First-principles data

Formula  Space group  Functional  Small-sphere absorption in water over the 400–700 nm range [μm²/μm³]  Small-sphere absorption in water over the 700–1350 nm range [μm²/μm³]
Co2PtTe6  P-31m  r²SCAN+rVV10  16  5.2
BaRh3Zn2  P6/mmm  r2SCAN meta-GGA  23  4.4
Ca2NbPt3Ge4  P-4m2  r2SCAN meta-GGA  20  5.6
ScPtGaSi  Cmc21  r2SCAN meta-GGA  12  4.1